Q: What does DFT (r2SCAN) give for Zr2NbRh5 in Pbam?
A: The E_above_hull is 0.0 meV per atom, the cohesion energy is 6.39 eV per atom, the total DOS at the Fermi energy is 0.43 per eV per atom, the Sommerfeld parameter γ from the bare DOS at EF is 8.16 mJ/(mol K²) and the crystal density is 10.19 g/cm³.

Task: estimate the DFT (r2SCAN) result for Fe2NiAl4 in I4/mmm.
Answer: E_above_hull 77 meV per atom, cohesion energy 4.36 eV per atom, total DOS at the Fermi energy 0.26 per eV per atom, Sommerfeld parameter γ from the bare DOS at EF 4.20 mJ/(mol K²) and crystal density 4.88 g/cm³

Task: estimate the DFT (r2SCAN) result for Ta2Nb3W2 in C2/m.
Answer: E_above_hull 24 meV per atom, cohesion energy 7.34 eV per atom, total DOS at the Fermi energy 1.00 per eV per atom, Sommerfeld parameter γ from the bare DOS at EF 16.52 mJ/(mol K²), crystal density 13.81 g/cm³ and formation energy per atom including spin-orbit coupling -0.031 eV per atom

Q: What does DFT (r2SCAN) give for La2Co3NiSi4 in P-4m2?
A: The E_above_hull is 5 meV per atom, the cohesion energy is 5.22 eV per atom, the total DOS at the Fermi energy is 0.57 per eV per atom, the Sommerfeld parameter γ from the bare DOS at EF is 13.5 mJ/(mol K²) and the crystal density is 6.39 g/cm³.

Task: estimate the DFT (r2SCAN) result for CaMg8Pd4 in I4/mmm.
Answer: E_above_hull 29 meV per atom, cohesion energy 2.96 eV per atom, total DOS at the Fermi energy 0.39 per eV per atom, Sommerfeld parameter γ from the bare DOS at EF 12.0 mJ/(mol K²) and crystal density 4.39 g/cm³

Q: What does r²SCAN+U give for Li3Cu4NiO8 in C2/m?
A: The E_above_hull is 55 meV per atom, the total DOS at the Fermi energy is 0.28 per eV per atom, the Sommerfeld parameter γ from the bare DOS at EF is 10.4 mJ/(mol K²) and the crystal density is 5.30 g/cm³.

Task: estimate the DFT (r2SCAN) result for TaV2Al in P4/mmm.
Answer: E_above_hull 69 meV per atom, cohesion energy 5.48 eV per atom, total DOS at the Fermi energy 0.25 per eV per atom, Sommerfeld parameter γ from the bare DOS at EF 2.32 mJ/(mol K²), crystal density 8.31 g/cm³ and formation energy per atom including spin-orbit coupling -0.253 eV per atom

Q: What does DFT (r2SCAN) give for Ho2OsGe2 in C2/m (remark: 4f levels left out)?
A: The E_above_hull is 0.0 meV per atom, the total DOS at the Fermi energy is 0.44 per eV per atom, the Sommerfeld parameter γ from the bare DOS at EF is 5.15 mJ/(mol K²), the crystal density is 10.92 g/cm³ and the formation energy per atom including spin-orbit coupling is -0.796 eV per atom.

Q: What does DFT (r2SCAN) give for TaMoPd4 in Pmmm?
A: The E_above_hull is 92 meV per atom, the cohesion energy is 5.27 eV per atom, the total DOS at the Fermi energy is 0.59 per eV per atom, the Sommerfeld parameter γ from the bare DOS at EF is 8.34 mJ/(mol K²), the crystal density is 12.83 g/cm³ and the formation energy per atom including spin-orbit coupling is -0.266 eV per atom.

Task: estimate the DFT (r2SCAN) result for V4W3Ru in Pmmm.
Answer: E_above_hull 21 meV per atom, cohesion energy 6.31 eV per atom, total DOS at the Fermi energy 0.43 per eV per atom, Sommerfeld parameter γ from the bare DOS at EF 8.08 mJ/(mol K²), crystal density 12.57 g/cm³ and formation energy per atom including spin-orbit coupling -0.184 eV per atom

Task: estimate the DFT (r2SCAN) result for Ca2Ir3Sn in R-3m.
Answer: E_above_hull 75 meV per atom, cohesion energy 5.32 eV per atom, total DOS at the Fermi energy 0.70 per eV per atom, Sommerfeld parameter γ from the bare DOS at EF 9.84 mJ/(mol K²), crystal density 11.21 g/cm³ and formation energy per atom including spin-orbit coupling -0.513 eV per atom

Q: What does DFT (r2SCAN) give for Ti2Pd3In in P-3m1?
A: The E_above_hull is 22 meV per atom, the cohesion energy is 4.59 eV per atom, the total DOS at the Fermi energy is 0.87 per eV per atom, the Sommerfeld parameter γ from the bare DOS at EF is 12.36 mJ/(mol K²) and the crystal density is 9.00 g/cm³.

Task: estimate the DFT (r2SCAN) result for Y3Au4Ga2 in C2/m.
Answer: E_above_hull 30 meV per atom, cohesion energy 4.42 eV per atom, total DOS at the Fermi energy 0.46 per eV per atom, Sommerfeld parameter γ from the bare DOS at EF 9.81 mJ/(mol K²), crystal density 10.51 g/cm³ and formation energy per atom including spin-orbit coupling -0.921 eV per atom

Task: estimate the DFT (r2SCAN) result for LaIrBN in P4/nmm.
Answer: E_above_hull 0.0 meV per atom, cohesion energy 6.75 eV per atom, total DOS at the Fermi energy 0.20 per eV per atom, Sommerfeld parameter γ from the bare DOS at EF 1.92 mJ/(mol K²), crystal density 10.38 g/cm³ and formation energy per atom including spin-orbit coupling -1.235 eV per atom

Task: estimate the DFT (r2SCAN) result for MoSb2 in C2/m.
Answer: E_above_hull 6 meV per atom, cohesion energy 3.57 eV per atom, total DOS at the Fermi energy 0.32 per eV per atom, Sommerfeld parameter γ from the bare DOS at EF 2.28 mJ/(mol K²), crystal density 8.75 g/cm³ and formation energy per atom including spin-orbit coupling 0.009 eV per atom

Q: What does DFT (r2SCAN) give for MgCoNiSn in F-43m?
A: The E_above_hull is 80 meV per atom, the cohesion energy is 3.71 eV per atom, the total DOS at the Fermi energy is 0.27 per eV per atom, the Sommerfeld parameter γ from the bare DOS at EF is 2.56 mJ/(mol K²), the crystal density is 7.51 g/cm³ and the formation energy per atom including spin-orbit coupling is -0.125 eV per atom.